DFT results

Formula	Symmetry	Functional	Result
InGa₃AlN₅	Cm	PBE	cell volume 245.7 Å³; number of atoms in the cell 20
Zr₂Ti₂W₃N₇	R3m	r2SCAN	cell volume (hexagonal axes, 42 atoms) 439.7 Å³
BaLaCu₂O₆	P4/mmm	SevenNet-0 (machine-learned potential)	cell volume (10 atoms) 121.7 Å³
SnGe₅	Imm2	PET-MAD-S 1.6 (machine-learned potential)	cell volume (Z = 2) 299.1 Å³; volume per atom 24.93 Å³